With HSE, we obtain for Li6CuO4 [P4_2/nmc] a theoretical bandgap of 3.27 eV.
With HSE, we obtain for CdAlCl4 [P-1] a theoretical bandgap of 3.85 eV.
With HSE, we obtain for NaPb2VF8 [P-1] a theoretical bandgap of 3.65 eV.
With r²SCAN+rVV10, we obtain for ordered GeTe0.5Se1.5 [C2] a theoretical bandgap of 1.24 eV.
With HSE, we obtain for potassium yttrium double tungstate [C2/m] a theoretical bandgap of 5.20 eV. Experiment gives KYW2O8 (C2/c) a band gap of 4.3 eV (single crystal).
Calculations on La2Sc2Ga2O [I4/mmm] with r²SCAN yield a theoretical bandgap of 0.00 eV.
With HSE, we obtain for BaSc2Te4 [Pnma] a theoretical bandgap of 1.04 eV.
With HSE06@PBE, we obtain for Hg2SO4 [P2/c] (-0.8% uniaxial strain along [010]) a theoretical bandgap of 3.02 eV.
With HSE, we obtain for potassium lithium yttrium fluoride [P2_1/c] a theoretical bandgap of 9.56 eV.
With HSE, we obtain for C7H8O [P2_1] a theoretical bandgap of 4.88 eV.
With HSE, we obtain for C2H12F6N2O6P2U2 [P-1] a theoretical bandgap of 3.38 eV.
With r²SCANh, we obtain for Ga23Sn6IrO48 [Cm] a theoretical bandgap of 1.81 eV.
With HSE12s, we obtain for a (001) film of Mo (about 8 Å thick, with Fe for the outermost Mo) a theoretical bandgap of 0.00 eV.
With HSE, we obtain for RbTl3In2Br6 [C2/m] a theoretical bandgap of 2.63 eV.
Calculations on Cu3Te4 [P-3m1] with r²SCAN+rVV10 yield a theoretical bandgap of 0.00 eV.
Calculations on La2Ir3CuSn4 [P-4m2] with HSE yield a theoretical bandgap of 0.00 eV.